Calculated properties

r²SCAN+rVV10 gives monoclinic cesium thallium mercury bromide CsTlHgBr4 in P21/m a cesium electric field gradient (Vzz) of -2.05 ×10²¹ V/m², a (Vxx − Vyy)/Vzz at the Cs site of 0.85, an absolute value of the nuclear quadrupole coupling constant of cesium of 0.170 MHz, a max. NQR freq. (Cs) of 0.034 MHz, a thallium electric field gradient (Vzz) of -7.14 ×10²¹ V/m² and a (Vxx − Vyy)/Vzz at the Tl site of 0.44.